Computed values

* Ti₃Pd₄In₂ (C2/m): r²SCAN formation energy relative to the convex hull 13 meV/atom, cohesive energy per atom 4.48 eV atom⁻¹, electronic DOS g(E_F) 0.57 per eV per atom, γ_band 12.06 mJ/(mol K²), crystallographic density D_x 8.94 g cm⁻³
* Zr₂Ag₄Zn₃ (Fmmm): r²SCAN formation energy relative to the convex hull 3 meV/atom, cohesive energy per atom 3.23 eV atom⁻¹, electronic DOS g(E_F) 0.43 per eV per atom, γ_band 9.18 mJ/(mol K²), crystallographic density D_x 8.85 g cm⁻³
* La₅Ag₅Zn₂ (C2/m): r²SCAN formation energy relative to the convex hull 52 meV/atom, cohesive energy per atom 3.34 eV atom⁻¹, electronic DOS g(E_F) 0.85 per eV per atom, γ_band 24.0 mJ/(mol K²), crystallographic density D_x 7.15 g cm⁻³
* MnAu₈Zn₅ (I4̄): r²SCAN formation energy relative to the convex hull 91 meV/atom, cohesive energy per atom 2.86 eV atom⁻¹, electronic DOS g(E_F) 0.28 per eV per atom, γ_band 9.2 mJ/(mol K²), crystallographic density D_x 13.66 g cm⁻³, formation energy per atom including spin-orbit coupling -0.147 eV atom⁻¹